crystal  symmetry  case  method  result  expt.
hexagonal Ga₄SbP₃  P6₃mc  -  GFN1-xTB (tight binding)  bulk modulus K 66 GPa  -
perovskite KNiF3  Pm-3m  -  HSEsol  unit cell dimension a 3.969 Å  a = 4.013 Å (perovskite, 298 K, X-ray powder diffraction)
orthorhombic Zn₄MgSe₄Te  Imm2  under biaxial strain of -1.2% in the (001) plane  DFT (r2SCAN)  strain energy per atom 1.649 meV per atom; average in-plane normal stress (+ tensile, − compressive) -0.874 GPa  -
triclinic C₂₆H₁₆N₈O₂  P1̄  -  r²SCAN+rVV10  n(C 2p) per atom summed over filled states 2.6; C 2p-band center vs. VBM (occupied states) -5.47 eV; n(H 1s) per atom summed over filled states 0.6; H 1s-band center vs. VBM (occupied states) -6.66 eV; n(O 2p) per atom summed over filled states 4.7; O 2p-band center vs. VBM (occupied states) -5.25 eV  -